DFT results

1. YB12 (yttrium dodecaboride) (Fm-3m): r2SCAN+rVV10, harmonic, at constant volume harmonic heat capacity CV at 298 K (r2SCAN) 165 J/(mol K)
2. Zr-Mn-Ni compound ZrMn3Ni12 (P4/mmm): r²SCAN energy above the convex hull 28 meV atom⁻¹, atomization energy per atom 4.69 eV per atom, electronic DOS g(EF) 0.44 per eV per atom, Sommerfeld constant without mass enhancement 16.5 mJ/(mol K²), calculated density 8.59 g cm⁻³
3. amorphous Ga27Ge5Te47Se21: r2SCAN+rVV10 (remark: a learned potential made the glass) phonon entropy Sph (T = 300 K) 5.24 k_B per atom, vibrational zero-point energy 23.3 meV atom⁻¹
4. amorphous Fe65Ni19B16: r²SCAN (remark: a learned potential made the glass) phonon entropy Sph (T = 300 K) 3.19 k_B per atom, vibrational zero-point energy 45.7 meV atom⁻¹
5. Y2Te2S (C2/m): PET-MAD, harmonic, at constant volume, on a structure that the potential relaxed and DFT didn't harmonic heat capacity at 298 K by a learned potential 119.5 J/(mol K)
6. AgScO2 (silver scandium oxide) (P63/mmc): r²SCAN vibrational entropy at 50 K 10.8 J/(mol K), vibrational entropy at 100 K 29.2 J/(mol K), vibrational entropy at 200 K 64.0 J/(mol K), vibrational entropy at 298 K 93.2 J/(mol K), vibrational entropy at 600 K 155.2 J/(mol K), vibrational entropy at 1000 K 204.0 J/(mol K)
7. Y-Al-Sn compound YAl2Sn2 (Cmcm): r²SCAN energy above the convex hull 95 meV atom⁻¹, atomization energy per atom 3.85 eV per atom, electronic DOS g(EF) 0.43 per eV per atom, Sommerfeld constant without mass enhancement 5.05 mJ/(mol K²), calculated density 5.70 g cm⁻³, energy of formation including the spin-orbit interaction -0.289 eV per atom
8. ZrCoSi (zirconium cobalt silicide) (Pnma), (010)-oriented surface, 5.7 Å film: PBEsol+DMFT electronic specific heat coefficient 6.345 mJ/(mol K²)
9. La2Rh3Ge (lanthanum rhodium germanide) (R-3m): PBEsol+DMFT electronic specific heat coefficient 7.638 mJ/(mol K²)
10. NbFeAs (P-62m): PBEsol+DMFT (remark: not the ground state) electronic specific heat coefficient 21.396 mJ/(mol K²)
11. Cr2CN (Pmm2): r²SCAN energy above the convex hull 170 meV atom⁻¹, atomization energy per atom 5.11 eV per atom, electronic DOS g(EF) 0.44 per eV per atom, Sommerfeld constant without mass enhancement 4.12 mJ/(mol K²), calculated density 6.69 g cm⁻³
12. Mo-Fe-Pt-Ni compound MoFePtNi (I-4m2): PBEsol+DMFT electronic specific heat coefficient 53.28 mJ/(mol K²)